With GFN1-xTB (tight binding), we obtain for orthorhombic ordered AlP0.75Sb0.25 in #38 a unit-cell volume of 353.3 Å³, a number of atoms in the cell of 16 and a volume per atom of 22.08 Å³.
With AM05, we obtain for tetragonal InAg3 in #139 a conventional cell volume (8 atoms) of 142.2 Å³.
With PBE, we obtain for NiAs-type CuSn in #194 a unit-cell volume (Z = 2) of 77.29 Å³.
Calculations on orthorhombic Pt7Co2 in #69 with r2SCAN yield a cell volume of 523.2 Å³, a number of formula units Z of 4 and a volume per atom of 14.53 Å³.
Calculations on monoclinic ZrIn2BaSe6 in #11 with r2SCAN yield a unit cell volume (Z = 2) of 564.4 Å³.
With MACE-MPA-0 (machine-learned potential), we obtain for monoclinic Ru3Fe in #12 (remark: not the ground state) a volume of the conventional unit cell of 107.7 Å³ and a number of formula units Z of 2.
With r2SCAN, we obtain for PbRu2S6 in P-31m a volume of the conventional unit cell of 169.5 Å³ and a number of formula units Z of 1.
Calculations on monoclinic TlFrSb in #12 with r2SCAN+rVV10 yield a volume of the conventional unit cell (Z = 4) of 520.1 Å³ and a volume per atom of 43.34 Å³.